1. Sr3WO6 in P21/c: r2SCAN+rVV10 unit cell volume (20 atoms) 292.0 Å³